Calculated properties

Calculations on tetragonal Fe₅Pt₄ in I4/mmm, no. 139 with r2SCAN + SOC yield a spin magnetisation of 1.58 T.

With r2SCAN + SOC, we obtain for orthorhombic Hf₄CoRu₃ in Pmmm, no. 47 a spin magnetisation of 0.10 T.